r2SCAN gives an isolated Ni impurity in In1 Pt1 Sr1 [Pnma] (remark: it replaces Pt) a ΔH_sol at saturation of 0.43 eV and a misfit volume ΔV of -3.4 Å³ per solute atom.
r2SCAN predicts that an isolated P impurity in Sb2 Ti1 [I4/mcm] (remark: it replaces Sb) has a ΔH_sol at saturation of 1.72 eV and a misfit volume ΔV of -9.9 Å³ per solute atom.
r2SCAN gives an isolated Ga impurity in alpha-Ti3SiC2 (remark: it replaces Si) a ΔH_sol at saturation of -0.08 eV and a misfit volume ΔV of 2.2 Å³ per solute atom.
r2SCAN predicts that an isolated P impurity in Al2 Ge2 Sr3 [Immm] (remark: it replaces Ge) has a ΔH_sol at saturation of 0.62 eV and a misfit volume ΔV of -10.1 Å³ per solute atom.